r2SCAN run on fergusonite YNbO4 finished: magnetic moment = 0.00 μB/formula unit
r2SCAN run on Na3VO4 (I-42m) finished: magnetic moment = 0.00 μB/formula unit
r2SCAN run on GdCuGa3 (I4mm) (remark: the magnetic order is undecided) finished: magnetic moment = 7.11 μB/formula unit
r2SCAN run on α-CdCrO4 finished: magnetic moment = 0.00 μB/formula unit
r2SCAN run on MgAuZn2 (Cmcm) finished: magnetic moment = 0.00 μB/formula unit
r2SCAN+rVV10 run on ThTe3 (P21/m) finished: magnetic moment = 0.00 μB/formula unit
r2SCAN+U run on Y2CoCrO6 (P21/c) finished: magnetic moment = 3.0 μB/formula unit
r2SCAN+rVV10 run on Ag2I3Br (P21/m) finished: magnetic moment = 0.00 μB/formula unit
r2SCAN+rVV10 run on HgZn (R-3m) finished: magnetic moment = 0.00 μB/formula unit
r2SCAN+U run on MnPdF4 (Cmmm) finished: magnetic moment = 7.00 μB/formula unit
r2SCAN+rVV10 run on Ca3GeI2 (C2/m) finished: magnetic moment = 0.00 μB/formula unit
r2SCAN run on Lu5Ir2 (C2/c) finished: magnetic moment = 0.00 μB/formula unit